First-principles data

formula & space group & functional & remark & result \\
\hline
Zr3ZnN & #63 & DFT (LDA) & - & magnetic moment 0.00 μB/formula unit \\
CaGe & #63 & DFT (r2SCAN) & - & total magnetic moment per formula unit 0.00 Bohr magnetons \\
LaPd2O4 & I41/a & DFT (r2SCAN) & - & magnetic moment 0.46 μB per formula unit \\
RuBe3 & #194 & DFT (r2SCAN) & - & magnetic moment 0.00 μB per formula unit \\
NiZnO2 & #1 & hybrid DFT (HSE06) & - & magnetic moment 0.00 μB/formula unit \\
CrHfF6 & #139 & r²SCAN+U & - & magnetic moment per formula unit 0.00 μB \\
MoMnCo6 & P-6m2 & DFT-PBEsol & doubtful; another spin order may be lower & magnetic moment per formula unit 0.81 μB \\
NaCrW2O8 & P2/c & r²SCAN+U & - & total magnetic moment per formula unit 0.00 Bohr magnetons \\